Calculated properties

Q: What does DFT-r2SCAN give for In₄RuSc₅ [P4/mmm]?
A: The saturation magnetization is 0.016 T and the degree of spin polarisation at the Fermi energy is -1 %.

Q: What does DFT-r2SCAN give for SrAlP₂O₈ [P3̄m1]?
A: The saturation magnetization is 0.077 T and the degree of spin polarisation at the Fermi energy is -86 %.